Ca3 Co2 O7 (space group No. 36) | r2SCAN+U | bulk modulus B 147 GPa